When AlGaCO (Pmm2) is calculated with SevenNet-l3i5 (machine-learned potential), the unit-cell volume (4 atoms) is 47.98 Å³.
We ran r²SCAN on Sr3LaAl8 (R3m) and found that its unit cell volume (hexagonal axes, Z = 3) is 833.4 Å³.
When SrMgNBr (R-3m) is calculated with r²SCAN, the volume of the conventional unit cell (hexagonal axes) is 469.3 Å³, the number of formula units Z is 6 and the volume per atom is 19.55 Å³.
When BaSr2CaSe4 (Cmmm) is calculated with r²SCAN, the unit-cell volume is 496.3 Å³, the number of atoms in the cell is 16 and the volume per atom is 31.02 Å³.
When Ag2TiNbS4 (P3) is calculated with r2SCAN+rVV10, the cell volume is 1336 Å³ and the number of formula units Z is 9.
We ran r²SCAN on Zr3TaN2 (Cmcm) and found that its unit cell volume (Z = 4) is 368.4 Å³.
When MgPt (P4/mmm) is calculated with r2SCAN-L, the cell volume is 31.30 Å³ and the number of atoms in the cell is 2.
When yttrium tantalate (Pmn2_1) is calculated with r²SCAN, the cell volume V is 152.0 Å³ and the number of formula units Z is 2.
When RbK2TlBr4 (P2/m) is calculated with GGA-PBEsol, the cell volume V (Z = 1) is 290.8 Å³.
We ran PET-OMat-S (machine-learned potential) on TaNb2Pt3Al6 (Cmmm) and found that its cell volume V (24 atoms) is 378.3 Å³.
We ran GGA-PBEsol on GaNi2Al (Fm-3m) and found that its unit cell volume (16 atoms) is 188.2 Å³.
We ran SevenNet-0 (machine-learned potential) on Sc2Mn3Zn4 (Fmmm) and found that its unit cell volume (36 atoms) is 543.1 Å³.